Computed values

Calculations on Cu₂BeSiS₄ (space group No. 121) with r²SCAN yield an unsigned quadrupole coupling constant (QCC) of S of 18.1 MHz and a highest zero-field quadrupole resonance frequency of the S nuclei of 9.46 MHz.
With r²SCAN+rVV10, we obtain for K2ZrSe2S (space group C2/c) an unsigned quadrupole coupling constant (QCC) of Zr of 8.19 MHz, a highest zero-field quadrupole resonance frequency of the Zr nuclei of 2.25 MHz, an EFG tensor eigenvalue V_zz for Se of 1.90 ×10²¹ V/m², a selenium electric field gradient (EFG) asymmetry parameter of 0.57, an EFG tensor eigenvalue V_zz for S of -2.11 ×10²¹ V/m² and a sulfur electric field gradient (EFG) asymmetry parameter of 0.85.